Computed values

Calculations on PuAsN (Cmcm) with r2SCAN yield a cell volume V of 215.6 Å³, a number of atoms in the cell of 12 and a volume per atom of 17.97 Å³. With vdW-DF-C09, we obtain for AsTeBr (P63mc, No. 186) a cell volume V of 171.9 Å³, a number of formula units Z of 2 and a volume per atom of 28.65 Å³.